Calculated properties

Compound  Space group  Functional  r2SCAN zero-point vibrational energy [meV/atom]  ω_max (r2SCAN) [cm^-1]  DFT (r2SCAN) frequency of the lowest-lying period-doubling lattice mode (imaginary taken as negative) [cm^-1]  Upper-to-lower edge frequency ratio of the lowest phonon band gap (r2SCAN, 1 if no gap)  CV per unit volume at 298 K (r²SCAN, harmonic) [MJ/(m³·K)]
CaNi2O4  P21/m  harmonic phonons (r2SCAN, with PBEsol+U's Born charges)  69.5  677  49  1  2.89